First-principles data

formula  symmetry  functional  remark  net magnetic moment per f.u. [μB]
Hf7TiO16  No. 2  HSE06  -  0.00
Li4Fe3GaO8  P-4m2  r2SCAN+U+rVV10  -  0.00
Ru2RhCo4Ni  No. 123  HSE06  another spin order may be lower  12.97
FeCoPt2  No. 65  LDA  -  5.55
Zr2PbH  No. 140  PBEsol  -  0.00
Th2ZnGa3  No. 69  PBEsol  -  0.00
CoNiCu  No. 107  rMGGAC  doubtful: the run may have ended in a false, metastable or unconverged electronic or spin state; another spin order may be lower  2.45
Na3Tl3NiBr8  No. 166  r2SCAN+U+rVV10  -  0.00
NaOsO3  No. 62  r2SCAN  in its own antiferromagnetic order  0.00
Rb2SrTa2O7  No. 139  r2SCAN  -  0.00
RuOCl4  No. 79  optB86b-vdW  -  0.00
La3Si2  No. 127  optB88-vdW  -  0.00
VIrBe4  No. 216  r2SCAN  -  1.94
NaSr4GeSe4  No. 81  r2SCANh  -  0.00
FeNi12Si3  No. 123  r2SCAN  the magnetic order is undecided  6.44
Zr8N5  R-3m  r2SCAN  -  0.00
ScZr3Cl4  No. 12  r2SCAN+D4  -  0.00
MnFeCl4  C2/m  rVV10  -  9.0
MgSn2O3  Pnma  r2SCAN  -  0.00
KCa4Hg2GaC16  P3m1  r2SCAN+rVV10  -  0.00
SmPt2Ge  No. 62  LDA  4f moments left out  0.00
SrCuF4  No. 140  r2SCAN+rVV10  -  0.00
CoNb2O6  Pbcn  B3LYP  -  3.00
CaMo2O4  I41/amd  r2SCAN+U  -  0.00
niobium(IV) sulfide  No. 87  PBEsol  -  0.00
KLi3Fe(C2O4)3  No. 167  r2SCAN+U  the magnetic order is undecided  4.00
Cs3SbSe4  No. 161  r2SCAN+rVV10  -  0.00
RuPb2TaO6  No. 225  r2SCAN  another spin order may be lower  1.00
Cu2HgSn2O4  P1  r2SCAN+rVV10  -  0.00
MnZn2As2  No. 25  r2SCAN+rVV10  -  0.00
AlV3O6  R3  HSE06  not the ground state  6.0
NiCoPd3Al  No. 187  LDA  another spin order may be lower  2.36